Calculated properties

When PbSnSe<sub>2</sub> in R-3m, #166 is calculated with PBEsol, the volume of the conventional unit cell (hexagonal axes) is 328.3 Å³ and the number of formula units Z is 3.
We ran MACE-MPA-0 (machine-learned potential) on CaCdAg<sub>4</sub> in F-43m, #216 and found that its unit cell volume (Z = 4) is 508.5 Å³.
We ran r2SCAN on zinc hexathiohypodiphosphate in R-3, #148 and found that its unit cell volume (hexagonal axes, 30 atoms) is 622.5 Å³.
We ran LDA on full-Heusler HfNi<sub>2</sub>Sn and found that its unit cell volume (Z = 4) is 229.1 Å³.
We ran HSE06 on L12 AlCu<sub>3</sub> and found that its conventional cell volume is 49.89 Å³ and its number of formula units Z is 1.
When LaScC<sub>2</sub> in Pnma, #62 is calculated with r²SCAN+rVV10, the cell volume V (16 atoms) is 245.9 Å³.
When LiCd<sub>2</sub>InTe<sub>4</sub> in I-42m, #121 is calculated with HSE06, the cell volume V is 548.0 Å³, the number of atoms in the cell is 16 and the volume per atom is 34.25 Å³.
When ordered Mg<sub>0.6</sub>Zn<sub>0.4</sub>Te in Cm, #8 is calculated with PET-OMat-S (machine-learned potential), the volume of the unit cell (20 atoms) is 650.2 Å³.
When Ca2LaN in R-3m is calculated with r2SCAN, the unit cell volume (hexagonal axes, 24 atoms) is 698.9 Å³.
When Mg<sub>3</sub>Hf<sub>2</sub>N<sub>4</sub> in R-3m, #166 is calculated with PBEsol, the unit cell volume (hexagonal axes) is 332.6 Å³, the number of formula units Z is 3 and the volume per atom is 12.32 Å³.
When NaMoO<sub>2</sub> in R-3m, #166 is calculated with LDA, the conventional cell volume (hexagonal axes, 12 atoms) is 118.2 Å³ and the volume per atom is 9.852 Å³.
When MoV<sub>2</sub> in Fd-3m, #227 is calculated with MACE-MPA-0 (machine-learned potential), the volume of the conventional unit cell (24 atoms) is 340.7 Å³.
We ran r2SCAN on MgBe2As2 in P-3m1 and found that its volume of the unit cell (5 atoms) is 79.35 Å³.
We ran LDA on CsRbWO4 in I-4 and found that its unit cell volume is 396.1 Å³, its number of formula units Z is 2 and its volume per atom is 28.29 Å³.
We ran LDA on Mg<sub>3</sub>AuGa<sub>3</sub>Ge<sub>2</sub> in P-62m, #189 and found that its conventional cell volume (Z = 1) is 160.6 Å³ and its volume per atom is 17.85 Å³.
We ran PBEsol on Y<sub>2</sub>Co<sub>3</sub>Si in R-3m, #166 and found that its unit-cell volume (hexagonal axes, 18 atoms) is 264.6 Å³ and its volume per atom is 14.70 Å³.
We ran PET-MAD-S 1.6 (machine-learned potential) on SiO2 in C2/c and found that its cell volume V is 346.5 Å³ and its number of atoms in the cell is 24.
When TaW<sub>6</sub>Al in R-3m, #166 is calculated with PBEsol, the unit cell volume (hexagonal axes) is 378.0 Å³ and the number of formula units Z is 3.
When Ba<sub>3</sub>ZrTi<sub>2</sub>O<sub>9</sub> in P-3m1, #164 is calculated with rigid-ion Morse (force field), the unit cell volume (15 atoms) is 201.3 Å³.
When Sn4SSeTe2 in Pm, no. 6 is calculated with LDA, the volume of the conventional unit cell is 220.9 Å³ and the number of formula units Z is 1.
We ran r2SCAN on Y2MgPt4Zn3 in P-4m2 and found that its unit cell volume is 183.5 Å³ and its number of formula units Z is 1.
We ran optB86b-vdW on Sc<sub>3</sub>Sb<sub>2</sub>Se in Immm, #71 and found that its volume of the unit cell (12 atoms) is 280.7 Å³.
When Ta<sub>3</sub>NbP<sub>4</sub> in C2, #5 is calculated with PBEsol, the unit cell volume is 247.8 Å³ and the number of formula units Z is 2.
We ran r²SCAN+D3(BJ) on Hf<sub>2</sub>TeSe<sub>6</sub> in P-31m, #162 and found that its unit cell volume (9 atoms) is 235.3 Å³ and its volume per atom is 26.15 Å³.